{"formula": "ScTaB4", "sg": "P6/mmm", "xc": "PET-MAD-S 1.6 (machine-learned potential)", "formation energy per atom [eV per atom]": -0.91}
{"formula": "CaZnOS", "sg": "Pnma", "xc": "r2SCAN meta-GGA", "formation energy per atom [eV per atom]": -2.08}
{"formula": "SeOF2", "sg": "P2_1", "xc": "r2SCAN+rVV10", "formation energy per atom [eV per atom]": -1.39}
{"formula": "ordered Ta0.25Nb0.75As", "sg": "C2", "xc": "r2SCAN meta-GGA", "formation energy per atom [eV per atom]": -0.76}
{"formula": "CuGa2AsTe2", "sg": "I-4m2", "xc": "r2SCAN+rVV10", "formation energy per atom [eV per atom]": -0.34}
{"formula": "Cr2SiO4", "sg": "Fddd", "xc": "HSE06 hybrid DFT", "formation energy per atom [eV per atom]": -2.35}
{"formula": "Cd2Fe(PO4)2", "sg": "P-1", "xc": "r2SCAN+U", "formation energy per atom [eV per atom]": -2.13}
{"formula": "Co4PtGa5", "sg": "R-3m", "xc": "r2SCAN meta-GGA", "formation energy per atom [eV per atom]": -0.26}
{"formula": "CaMgMn4O10", "sg": "Amm2", "xc": "r2SCAN meta-GGA", "remark": "not the ground state", "formation energy per atom [eV per atom]": -2.03}
{"formula": "Cs3HIF", "sg": "P2_1/m", "xc": "r2SCAN+rVV10", "formation energy per atom [eV per atom]": -1.64}
{"formula": "Li8Pb3", "sg": "R-3m", "xc": "r2SCAN meta-GGA", "formation energy per atom [eV per atom]": -0.40}
{"formula": "Ni6GeO8", "sg": "Fm-3m", "xc": "r2SCAN+U", "formation energy per atom [eV per atom]": -1.39}